Sr2MgGe2O7 [P-421m] / r2SCAN / O rms displacement ⟨u²⟩^(1/2) per Cartesian component at 0 K: 6.3 pm / O rms displacement ⟨u²⟩^(1/2) per Cartesian component at room temperature: 12.0 pm / Mg rms displacement ⟨u²⟩^(1/2) per Cartesian component at 0 K: 5.1 pm / Mg rms displacement ⟨u²⟩^(1/2) per Cartesian component at room temperature: 9.1 pm / Ge rms displacement ⟨u²⟩^(1/2) per Cartesian component at 0 K: 3.8 pm / Ge rms displacement ⟨u²⟩^(1/2) per Cartesian component at room temperature: 8.2 pm
neighborite (F3MgNa), CB electrons / r2SCAN + spin-orbit coupling / peak τ-scaled power factor σS²/τ at room temperature: 3.1 ×10¹⁰ W/(m K² s) / peak τ-scaled power factor σS²/τ at 600 K: 8.7 ×10¹⁰ W/(m K² s) / peak τ-scaled power factor σS²/τ at 900 K: 16 ×10¹⁰ W/(m K² s)
film of C49 ZrSi2 (001) on chalcopyrite CuInTe2 (110) / r2SCAN+rVV10 / minimum distance across the interface d_min: 2.22 Å / interface dipole potential: -0.18 eV
film of cubic Si (110) on cubic La2Hf2O7 (110) / r2SCAN+rVV10 / work per unit area to separate the interface into two free surfaces: 1.34 J/m² / minimum distance across the interface d_min: 1.72 Å / interface dipole potential: 2.06 eV
AsFRa [Cmcm, #63] / r2SCAN+rVV10 / Vzz(Ra): -2.33 ×10²¹ V/m² / Ra quadrupolar asymmetry parameter ηQ: 0.58 / Vzz(As): 25.4 ×10²¹ V/m² / As quadrupolar asymmetry parameter ηQ: 0.36 / As NQCC (absolute value): 191 MHz / max. NQR freq. (As): 97.4 MHz
AlB24Ga5Mo12Ta6 [P-62m, #189] / r2SCAN / mean atomic volume: 10.7 A^3/atom
Li2La2Si3 [Cmcm], holes / r2SCAN + spin-orbit coupling (remark: The undoped crystal's own electrons and holes change the coefficient by 10 μV/K or more up to 10²⁰ per cm³ at 300 K, up to 10²¹ at 600 K and up to 10²¹ at 900 K, and the second set's often at heavier doping and lower temperature too. Those values, of which some even have their sign reversed, hang on the overlap, and on giving electrons and holes the same relaxation time. r2SCAN can close a real gap. HSE06 gives these bands no gap) / peak τ-scaled power factor σS²/τ at room temperature: 2.4 ×10¹⁰ W/(m K² s) / peak τ-scaled power factor σS²/τ at 600 K: 3.8 ×10¹⁰ W/(m K² s) / peak τ-scaled power factor σS²/τ at 900 K: 3.2 ×10¹⁰ W/(m K² s)
CrIn3Ti4 [P4/mmm, #123] / r2SCAN / imaginary part of the interband dielectric function at 3 eV: 17 / imaginary part of the interband dielectric function at 5 eV: 12
GaLuO6Te [P312, #149] / r2SCAN / electron occupation of the 2p subshell per oxygen atom: 5.0 / barycentre of the filled part of the O 2p band referenced to the valence band edge Ev: -2.14 eV
Ba2Au3Sn5 [C2/c] / r2SCAN / dNN(Au–Sn): 2.74 Å / dNN(Ba–Sn): 3.56 Å
BaCaCuSi3 [Fmmm, #69] / r2SCAN / volume-normalised absorption cross-section of a small spherical particle in water over 400–700 nm: 10 μm²/μm³ / volume-normalised absorption cross-section of a small spherical particle in water over 700–1350 nm: 5.8 μm²/μm³
Ga4La3Pt4(100) surface [Immm, #71], outermost layer Ga4La3Pt4, subsurface Ga4La3Pt4 / r2SCAN / surface formation energy: 1.36 J/m²